formula  symmetry  case  theory  lowest optical-branch frequency at the BZ center (negative for an imaginary mode) [1/cm]
Pb4SSe2Te  R3m, No. 160  at 4 GPa  PBEsol  44.90
Ru3CN2  Amm2  on the lattice of Ta3CN2  PET-OMat-S (machine-learned potential)  -174.8
TiAs  P-6m2, No. 187  -3% biaxial strain in the (0001) plane, other dimensions held  LDA  276.4
TaNSe  C2/m, No. 12  -  r²SCAN  25.29
NbNiSi3  Cmmm, No. 65  -  PET-OMat-S (machine-learned potential)  -79.60
Nb4WB6  Cmmm, No. 65  -  PET-OMat-S (machine-learned potential)  99.23
Pb2MgS3  P-3m1, No. 164  -  rev-vdW-DF2  51.11
La7In  Fm-3m, No. 225  -  AM05  24.74
V2NiSi2  Immm, No. 71  on the lattice of Nb2NiSi2  PBEsol  88.18
TiTaMnIr  F-43m, No. 216  -  PBEsol  155.4
Zr2Sn3S10  P-3m1, No. 164  -  HSE06+D3(BJ)  19.55
A7 Sb  -  +0.5% biaxial strain in the (11-20) plane  HSE12  135.7